Simulation summary

Formula  Symmetry  Method  Result
Ga2PdMgSc4  R-3m  r²SCAN  formation energy relative to the convex hull 33 meV atom⁻¹; cohesive energy E_c 4.05 eV atom⁻¹; density of states at the Fermi energy 0.42 per eV per atom; bare electronic specific heat coefficient γ 7.84 mJ/(mol K²); mass density 4.84 g cm⁻³
Ga2PSb  C2/m  GGA-PBEsol  wavenumber of the lowest-lying optical phonon at the Brillouin zone centre (negative if imaginary) 68.74 cm^-1; mean linear expansion coefficient α at 300 K 20.50 ppm/K; mode-averaged Grüneisen parameter at T = 300 K 2.266; C_P(T = 300 K) 100.96 J/(mol K); S at 298.15 K 163.24 J/(mol K)